Simulation summary

ZnAlON [Pca2₁] / r²SCAN / Zn phonon band center: 185 cm^-1 / Al phonon band center: 443 cm^-1 / O phonon band center: 460 cm^-1 / N phonon band center: 620 cm^-1